Calculated properties

formula; symmetry; functional; remark; result
CsPaB2O6; Pmn2_1; r2SCAN; -; volume of the unit cell (Z = 2) 343.4 Å³
SrCaPtGa; Amm2; r2SCAN; -; volume of the unit cell (Z = 2) 216.4 Å³
SrBi2Se6; P-31m; SCAN; -; volume of the unit cell (9 atoms) 284.6 Å³
BaAg2In4; Cmmm; r2SCAN; -; "volume of the unit cell 372.1 Å³; number of formula units Z 2; volume per atom 26.58 Å³"
K2MgHfTe4; I-42m; PBEsol; -; "volume of the unit cell (16 atoms) 531.5 Å³; volume per atom 33.22 Å³"
FeCoMnNi; Pmmm; PBEsol; -; "volume of the unit cell 41.48 Å³; number of atoms in the cell 4"
Al2GeSe4; Cccm; r2SCAN; -; volume of the unit cell (28 atoms) 676.5 Å³
RbNa2OCl; P4/mbm; MACE-MPA-0+D3(BJ) (machine-learned potential); doubtful; volume of the unit cell (Z = 2) 231.4 Å³
argutite (GeO2); -; MACE-MPA-0 (machine-learned potential); -; volume of the unit cell (6 atoms) 58.37 Å³
SrMoSe3; Pm-3m; HSE06; -; "volume of the unit cell 123.3 Å³; number of atoms in the cell 5"
TiNi2In; Fm-3m; PET-OMat-S (machine-learned potential); -; "volume of the unit cell 229.0 Å³; number of atoms in the cell 16"
La6In3PSe2; C2/m; MACE-MPA-0 (machine-learned potential); -; volume of the unit cell (Z = 2) 754.0 Å³